First-principles data

[DFT-r2SCAN] C54 titanium digermanide (#70): thermal expansion at 300 K (a) = 12.4 ppm/K, thermal expansion at 300 K (b) = 14.0 ppm/K, thermal expansion at 300 K (c) = 10.9 ppm/K
[DFT-r2SCAN] 2H-carborundum (#186): thermal expansion at 300 K (a) = 2.3 ppm/K, thermal expansion at 300 K (b) = 2.3 ppm/K, thermal expansion at 300 K (c) = 2.5 ppm/K [experiment: SiC (6H, P63mc): linear thermal expansion coefficient 4.7 10⁻⁶/K (along c); SiC (hexagonal, P63mc): linear thermal expansion coefficient 4.3 10⁻⁶/K (in the basal plane)]
[DFT-r2SCAN] orthorhombic dibarium silicate: thermal expansion at 300 K (a) = 7.9 ppm/K, thermal expansion at 300 K (b) = 29.0 ppm/K, thermal expansion at 300 K (c) = 8.7 ppm/K
[r2SCAN+U] perovskite YTiO3 (Pnma): thermal expansion at 300 K (a) = -0.1 ppm/K, thermal expansion at 300 K (b) = 15.7 ppm/K, thermal expansion at 300 K (c) = 13.1 ppm/K